{"formula": "zinc-blende ZnTe(110) with a CrB-type TaB(010) overlayer", "xc": "r2SCAN+rVV10", "remark": "this method failed a lab check: work of separation", "work of interfacial separation [J m⁻²]": 2.42}
{"formula": "trigonal Ta₂C(011̄1) with a tetragonal Zr₅Te₄(110) overlayer", "xc": "r2SCAN+rVV10", "work of interfacial separation [J m⁻²]": 1.84, "closest atomic contact across the interface [angstrom]": 2.37, "work function difference (Zr₅Te₄ minus Ta₂C) [eV]": -0.95}
{"formula": "Ta(110) on C(110) (diamond structure)", "xc": "r2SCAN+rVV10", "remark": "this method failed its lab check", "work of separation (WoS) [J m⁻²]": 6.05, "W_ad (capped at 2γ_metal) [J m⁻²]": 5.72, "contact angle (CA) [°]": 0}
{"formula": "orthorhombic RuSb₂(110) with an orthorhombic CaTiO₃(001) overlayer", "xc": "r2SCAN+rVV10", "work of interfacial separation [J m⁻²]": 0.547, "closest atomic contact across the interface [angstrom]": 2.12, "interface dipole potential [eV]": -0.922}
{"formula": "rutile CoF₂(110) with a zinc-blende ZnTe(110) overlayer", "xc": "r2SCAN+rVV10", "work of interfacial separation [J m⁻²]": 0.36, "closest atomic contact across the interface [angstrom]": 2.13, "interface dipole potential [eV]": -0.36}
{"formula": "P63/mmc BN(0001) on R-3m CuAlO2(01-12)", "xc": "r2SCAN+rVV10", "work of interfacial separation [J m⁻²]": 0.40, "closest atomic contact across the interface [angstrom]": 2.92, "interface dipole potential [eV]": -0.27}
{"formula": "cubic NbC(100) with a L12 VRh₃(110) overlayer", "xc": "r2SCAN+rVV10", "work of interfacial separation [J m⁻²]": 3.30, "closest atomic contact across the interface [angstrom]": 2.03, "work function difference (VRh₃ minus NbC) [eV]": 0.61}
{"formula": "trigonal Ti₂O(011̄1) with a tetragonal Ti₅Se₄(110) overlayer", "xc": "r2SCAN+rVV10", "work of interfacial separation [J m⁻²]": 1.71, "closest atomic contact across the interface [angstrom]": 2.21, "work function difference (Ti₅Se₄ minus Ti₂O) [eV]": 0.02}
{"formula": "cubic CsPbCl₃(110) with a tetragonal Nb₅Si₃(110) overlayer", "xc": "r2SCAN+rVV10", "remark": "this method failed a lab check: work of separation", "work of interfacial separation [J m⁻²]": 1.34}
{"formula": "tetragonal PbClF(001) with an orthorhombic CoAsS(010) overlayer", "xc": "r2SCAN+rVV10", "work of interfacial separation [J m⁻²]": 0.84, "closest atomic contact across the interface [angstrom]": 2.43, "interface dipole potential [eV]": 0.28}
{"formula": "half-Heusler ZrCoBi(110) with a zinc-blende AlSb(110) overlayer", "xc": "r2SCAN+rVV10", "work of interfacial separation [J m⁻²]": 2.10, "closest atomic contact across the interface [angstrom]": 2.55, "interface dipole potential [eV]": 0.206}
{"formula": "monoclinic TiS₃(001) with a cubic SrHg(110) overlayer", "xc": "r2SCAN+rVV10", "remark": "this method failed a lab check: work of separation", "work of interfacial separation [J m⁻²]": 1.35}
{"formula": "K(110)–CaO(001) interface", "xc": "r2SCAN+rVV10", "remark": "this method failed a lab check: a work of adhesion's change between two substrates", "work of separation (WoS) [J m⁻²]": 0.18, "W_ad (capped at 2γ_metal) [J m⁻²]": 0.18, "contact angle (CA) [°]": 68}
{"formula": "Fe(110)–MoB(110) interface", "xc": "r2SCAN+rVV10", "work of separation (WoS) [J m⁻²]": 4.10, "W_ad (capped at 2γ_metal) [J m⁻²]": 4.10, "contact angle (CA) [°]": 64, "interfacial distance [angstrom]": 1.44}
{"formula": "bcc Cs(111) with an α-Pa(110) overlayer", "xc": "r2SCAN+rVV10", "work of interfacial separation [J m⁻²]": 0.637, "closest atomic contact across the interface [angstrom]": 3.91, "work function difference (Pa minus Cs) [eV]": 1.57}
{"formula": "cubic CdTe(110) with an orthorhombic Ag₂SO₄(011) overlayer", "xc": "r2SCAN+rVV10", "work of interfacial separation [J m⁻²]": 0.60, "closest atomic contact across the interface [angstrom]": 2.26, "interface dipole potential [eV]": 0.76}
{"formula": "tetragonal Y₂BiO₂(103) with an orthorhombic ZrSi(111) overlayer", "xc": "r2SCAN+rVV10", "work of interfacial separation [J m⁻²]": 1.43, "closest atomic contact across the interface [angstrom]": 1.80, "work function difference (ZrSi minus Y₂BiO₂) [eV]": 0.485}
{"formula": "Sr(001)–SnO₂(100) interface", "xc": "r2SCAN+rVV10", "remark": "this method failed its lab check", "work of separation (WoS) [J m⁻²]": 2.62, "W_ad (capped at 2γ_metal) [J m⁻²]": 0.84, "contact angle (CA) [°]": 0}
{"formula": "Pt(001) on Zr-ended CaZrO3(010) (orthorhombic perovskite structure)", "xc": "r2SCAN+rVV10", "remark": "this method failed a lab check: a work of adhesion's change between two substrates", "work of separation (WoS) [J m⁻²]": 1.88, "W_ad (capped at 2γ_metal) [J m⁻²]": 1.88, "contact angle (CA) [°]": 104}
{"formula": "Pt(111)–Sb₂O₃(100) interface", "xc": "r2SCAN+rVV10", "remark": "this method failed a lab check: a work of adhesion's change between two substrates", "work of separation (WoS) [J m⁻²]": 0.99, "W_ad (capped at 2γ_metal) [J m⁻²]": 0.99, "contact angle (CA) [°]": 122}
{"formula": "I-42d CuInTe2(110) on F-43m InAs(110)", "xc": "r2SCAN+rVV10", "work of interfacial separation [J m⁻²]": 1.14, "closest atomic contact across the interface [angstrom]": 2.34, "interface dipole potential [eV]": 0.0363}
{"formula": "R-3m RbLuO2(0001) on Fd-3m Ge(111)", "xc": "r2SCAN+rVV10", "work of interfacial separation [J m⁻²]": 0.517, "closest atomic contact across the interface [angstrom]": 3.71, "interface dipole potential [eV]": -3.86}
{"formula": "cubic MgS(100) with a monoclinic Ta₂Se₃(101̄) overlayer", "xc": "r2SCAN+rVV10", "remark": "this method failed a lab check: work of separation", "work of interfacial separation [J m⁻²]": 0.322}
{"formula": "Fm-3m LaTe(100) on I4/mmm K2MgH4(001)", "xc": "r2SCAN+rVV10", "remark": "this method failed a lab check: work of separation", "work of interfacial separation [J m⁻²]": 0.29}
{"formula": "rhombohedral AlF₃(112̄0) with a fcc Ag(110) overlayer, fit 2", "xc": "r2SCAN+rVV10", "remark": "this method failed a lab check: work of separation", "work of interfacial separation [J m⁻²]": 0.296}
{"formula": "Co(OH)₂ bilayer", "xc": "r2SCAN+rVV10", "interlayer separation energy [J m⁻²]": 0.626, "interfacial shear stiffness [GPa/nm]": 76.7, "interlayer gap between outermost atomic planes [angstrom]": 0.523}
{"formula": "Pmn21 AgCd2GaS4(110) on P63mc ZnO(0001)A, fit 2", "xc": "r2SCAN+rVV10", "work of interfacial separation [J m⁻²]": 1.29, "closest atomic contact across the interface [angstrom]": 2.24, "interface dipole potential [eV]": 1.34}
{"formula": "I4/mmm MoSi2(101) on Pmn21 AgCd2GaS4(010)", "xc": "r2SCAN+rVV10", "remark": "this method failed a lab check: work of separation", "work of interfacial separation [J m⁻²]": 1.42}
{"formula": "trigonal MgAl₂C₂(0001) with a cubic CaO(100) overlayer", "xc": "r2SCAN+rVV10", "work of interfacial separation [J m⁻²]": 0.746, "closest atomic contact across the interface [angstrom]": 1.95, "interface dipole potential [eV]": -1.96}
{"formula": "P4/mmm TiAlN2(001) [rock salt (100)] on P63/mmc ZrNi3(10-10)", "xc": "r2SCAN+rVV10", "work of interfacial separation [J m⁻²]": 3.51, "closest atomic contact across the interface [angstrom]": 2.02, "work function difference (TiAlN₂ minus ZrNi₃) [eV]": -3.27}
{"formula": "fcc Cu(111) with a cubic HfN(100) overlayer, fit 2", "xc": "r2SCAN+rVV10", "work of interfacial separation [J m⁻²]": 2.69, "closest atomic contact across the interface [angstrom]": 2.39, "work function difference (HfN minus Cu) [eV]": -2.73}
{"formula": "hexagonal CaAgP(101̄0) with a monoclinic BiSe₂(101̄) overlayer", "xc": "r2SCAN+rVV10", "work of interfacial separation [J m⁻²]": 1.72, "closest atomic contact across the interface [angstrom]": 2.30, "interface dipole potential [eV]": 2.13}